Compound & Space group & Method & Bulk modulus [GPa] \\
\hline
SrGeOS & Pbcm, #57 & r²SCAN & 46 \\
VWF₆ & R-3, #148 & r²SCAN+U & 27 \\
Ta2Si & I4/mcm & r²SCAN & 229 \\
K₂Li₂Ba₄Ag₄Po₃Te₉ & Pmm2, #25 & GGA-PBEsol & 33 \\
SrScO(AsO₄) & C2/c, #15 & r²SCAN & 98 \\
Nb₅Pt₃ & Cmmm, #65 & r²SCAN & 222 \\
Zr₄Cr₄Si₇ & I4/mmm, #139 & r²SCAN & 135 \\
MnSnS₄ & P2/m, #10 & r²SCAN+rVV10 & 38 \\